Calculated properties

Compound	Symmetry	Functional	Calculated least direct gap [eV]	Calculated band gap with spin-orbit coupling [eV]	Calculated least direct gap with spin-orbit coupling [eV]
triclinic ZnBi2F12	No. 2	HSE06	4.33	4.33	4.35